Crystal & Space group & Case & Functional & Remark & Result & measured \\
\hline
Cs$_3$(B$_{12}$H$_{12}$)Br & R-3m & - & hybrid DFT (HSE06) & - & calculated direct gap E$_g$^dir 6.05 eV; calculated band gap including spin-orbit coupling 5.92 eV; calculated direct band gap with SOC 5.92 eV & - \\
BaMg2Ge2 & P4/nmm & - & DFT (r2SCAN) & - & reflectance dip wavelength 660 nm; minimum reflectance of the dip 34 % & - \\
KNi$_2$Se$_2$ & I4/mmm & - & DFT-PBEsol & - & N(E) within ~0.2 eV of E$_F$ 1.084 states/eV per atom; ħω_p (directional average) 3.324 eV; ab-plane unscreened plasma frequency 3.693 eV; unscreened plasma frequency along c 2.423 eV; direction-averaged resistivity scaling figure of merit (ρ$_{0λ}$) 13.07 10⁻¹⁶ Ω m²; ρ$_{0λ}$ within the basal plane 10.27 10⁻¹⁶ Ω m² & - \\
D022 VAl$_3$ & I4/mmm & - & r²SCAN+rVV10 & - & energy required to separate the solid into free neutral atoms 4.37 eV per atom & - \\
La2Pt3CuGe4 & P-4m2 & - & DFT (r2SCAN) & - & plasma frequency 4.69 eV; square root of the mean-square Fermi velocity 6.12 ×10⁵ m/s; resistivity–mean free path product (ρλ) 14.1 ×10⁻¹⁶ Ω m²; lowest Drude plasma frequency 3.28 eV; maximum Drude plasma frequency 5.25 eV; product of resistivity and electron mean free path along the most favourable axis 11.4 ×10⁻¹⁶ Ω m² & - \\
a-HfSiO$_4$ with an Ir$_3$Si metal gate & - & - & r²SCAN with HSE06 band edges & a learned potential made the glass; doubtful & hole barrier height 3.868 eV & - \\
Sr3Ca2Bi2O2 & P-4m2 & - & mBEEF & - & ΔH$_f$ -1.85 eV per atom & - \\
LaNiAl$_4$Ge$_2$ & R-3m & - & hybrid DFT (HSE06) & - & lowest optical-branch frequency at the BZ center (negative for an imaginary mode) 82.17 cm⁻¹ & - \\
TlYbS$_2$(0001) surface & R-3m & terminated by a half layer of Tl, with S beneath & DFT (r2SCAN) & - & local moment on the ytterbium atoms nearest the surface 0.70 μ_B & - \\
NaPbFeO$_4$ & Pmc2$_1$ & - & r²SCAN+U & - & effective hole mass parallel to a 1.6 m0 & - \\
K$_2$O$_2$ & Cmce & - & DFT (r2SCAN) & - & rigidity modulus 16.4 GPa; E 43.0 GPa; Poisson coefficient 0.31; mass per unit volume 2.44 g/cm3; bulk modulus (K) 37.1 GPa; universal anisotropy factor A$_U$ 0.24 & density 2.4 g/cm³ \\
Co$_7$(HPO$_4$)$_4$(PO$_4$)$_2$ & P-1 & - & r²SCAN+U shifted to the HSE06 gap & - & refractive index at 589 nm in a direction 33° from the a axis 1.71; n(589 nm) at 35° from c 1.73; 589 nm refractive index along an indicatrix axis inclined at 33° to b 1.75 & - \\
BaPt$_2$Sn$_2$ & C2/m & - & DFT (r2SCAN) & - & 5p orbital population per Ba atom (occupied states) 6.0; centroid of the occupied Ba 5p PDOS (E$_F$ = 0) -13.73 eV; 5d orbital population per Pt atom (occupied states) 9.2; centroid of the occupied Pt 5d PDOS (E$_F$ = 0) -3.25 eV; 5s orbital population per Sn atom (occupied states) 1.6; centroid of the occupied Sn 5s PDOS (E$_F$ = 0) -7.50 eV & - \\
C$_8$H$_5$F$_3$N$_2$ & P3$_2$ & - & r²SCAN+rVV10 & - & elastic stiffness constant C$_{11}$ 20.6 GPa; elastic stiffness constant C$_{12}$ 6.8 GPa; elastic stiffness constant C$_{13}$ 8.6 GPa; elastic stiffness constant C$_{33}$ 14.3 GPa; elastic stiffness constant C$_{44}$ 4.4 GPa; elastic stiffness constant C$_{14}$ -3.1 GPa & - \\
BiCmI6 & C2 & - & hybrid DFT (HSE06) & - & calculated direct gap E$_g$^dir 3.62 eV; calculated band gap including spin-orbit coupling 2.65 eV & - \\
ilmenite-type ZnSnO$_3$ & - & - & DFT (r2SCAN) & - & most intense Raman peak 633 cm⁻¹; percentage contribution of the strongest mode to the total integrated Raman intensity 67; absolute Raman scattering efficiency of the strongest line 350 ×10⁻⁹ per cm per sr; total Raman scattering efficiency 510 ×10⁻⁹ per cm per sr; Tr(ε$_∞$)/3 4.25 & - \\